formula	symmetry	method	result
AlCrMo₄N₂	P-6m2	r2SCAN-L	cell volume (8 atoms) 100.6 Å³
Cl₃O₃S₂	P1	r2SCAN+D4	volume of the unit cell (Z = 2) 356.5 Å³
Si2ZrTiO8	Imm2	HSE06 hybrid DFT	unit cell volume 231.3 Å³; number of formula units Z 2; volume per atom 9.636 Å³
Hf₂N₆Sc₃Zr	C2/m	DFT (PBEsol)	volume of the conventional unit cell (24 atoms) 271.7 Å³; volume per atom 11.32 Å³
Sb	R-3m	r2SCAN+D3(BJ)	volume of the unit cell (hexagonal axes, 12 atoms) 388.2 Å³; volume per atom 32.35 Å³
BrN₂O	R-3m	rev-vdW-DF2	unit cell volume (hexagonal axes) 342.6 Å³; number of formula units Z 6
MoRu₄Ti₃	P4/mmm	r2SCAN meta-GGA	unit cell volume 115.7 Å³; number of formula units Z 1
Cu₂Lu₂PbS₆Sr	Amm2	AM05	unit-cell volume 487.7 Å³; number of formula units Z 2
La₄SnTe₃	Pm-3m	r2SCAN+rVV10	unit cell volume (8 atoms) 273.6 Å³; volume per atom 34.20 Å³
CuRh₂Zr	Fm-3m	SevenNet-l3i5 (machine-learned potential)	unit-cell volume 247.4 Å³; number of formula units Z 4; volume per atom 15.47 Å³
LiS₂Y	R-3m	r2SCAN meta-GGA	conventional cell volume (hexagonal axes) 243.8 Å³; number of formula units Z 3; volume per atom 20.32 Å³
InRh₅Sc₄	P4/mmm	PET-OMAD-S+D3(BJ) (machine-learned potential)	conventional cell volume (10 atoms) 155.2 Å³
ZrV5N6	P-3m1	PET-OMAD-S (machine-learned potential)	unit cell volume (12 atoms) 107.6 Å³; volume per atom 8.966 Å³
Bi₃I₂O₄Tl	Amm2	r2SCAN meta-GGA	unit-cell volume (Z = 2) 466.4 Å³; volume per atom 23.32 Å³
hexagonal Na₃P	-	PET-OMAD-S (machine-learned potential)	unit cell volume 185.4 Å³; number of atoms in the cell 8
Ag₂Ca₃P₄Zn₂	P-3m1	r2SCAN meta-GGA	cell volume V (11 atoms) 222.7 Å³; volume per atom 20.24 Å³